Cu2HgSnTe3S (Cm) by r2SCAN+rVV10 -> net magnetization 0.00 μB per atom
ZnCu2MgO4 (Pmm2, orthorhombic) by rev-vdW-DF2 -> net magnetization 0.07 μB per atom